First-principles data

## triclinic C10H10O4S2 (space group P-1)
r2SCAN+rVV10 shifted to the HSE06 gap results
static index of refraction (electronic only): 1.84
optical permittivity ε_opt: 3.39
n at 589 nm: 1.89
birefringence in the long-wavelength limit: 0.447
birefringence Δn at 589 nm: 0.510
Abbe number: 20

## orthorhombic PuClF2 (space group Cmcm)
r2SCAN shifted to the HSE06 gap results
static index of refraction (electronic only): 1.76
optical permittivity ε_opt: 3.09
n at 589 nm: 1.79
birefringence in the long-wavelength limit: 0.147
birefringence Δn at 589 nm: 0.176
Abbe number: 28

## orthorhombic KTlCuCl3 (space group Cmcm)
r2SCAN+rVV10 shifted to the HSE06 gap results
static index of refraction (electronic only): 1.93
optical permittivity ε_opt: 3.74
n at 589 nm: 1.99
birefringence in the long-wavelength limit: 0.013
birefringence Δn at 589 nm: 0.025
Abbe number: 20

## orthorhombic Na3I2Cl (space group Immm)
r2SCAN+rVV10 shifted to the HSE06 gap results
static index of refraction (electronic only): 1.78
optical permittivity ε_opt: 3.18
n at 589 nm: 1.82
birefringence in the long-wavelength limit: 0.003
birefringence Δn at 589 nm: 0.004
Abbe number: 29

## monoclinic C8H8Br2 (space group P21/c)
r2SCAN+rVV10 shifted to the HSE06 gap results
static index of refraction (electronic only): 1.82
optical permittivity ε_opt: 3.32
n at 589 nm: 1.87
birefringence in the long-wavelength limit: 0.083
birefringence Δn at 589 nm: 0.095
Abbe number: 24

## rhombohedral AuScSe2 (space group R-3m)
r2SCAN+rVV10 shifted to the HSE06 gap results
static index of refraction (electronic only): 2.72
optical permittivity ε_opt: 7.38
n at 589 nm: 3.06
birefringence in the long-wavelength limit: 0.347
birefringence Δn at 589 nm: 0.336
direct optical absorption onset E_onset at 1 μm⁻¹: 2.47 eV

## orthorhombic K2UOSe3 (space group Immm)
r2SCAN+rVV10 shifted to the HSE06 gap results
static index of refraction (electronic only): 2.62
optical permittivity ε_opt: 6.89
n at 589 nm: 2.96
birefringence in the long-wavelength limit: 0.667
birefringence Δn at 589 nm: 1.507
direct optical absorption onset E_onset at 1 μm⁻¹: 1.25 eV

## Ca3Ti2Si3O12 (space group Ia-3d)
r2SCAN+U shifted to the HSE06 gap results
static index of refraction (electronic only): 1.81
optical permittivity ε_opt: 3.27
n at 589 nm: 1.83
Abbe number: 44
direct optical absorption onset E_onset at 1 μm⁻¹: 3.86 eV
calculated energy difference ΔE (absorption onset minus band gap): 0.73 eV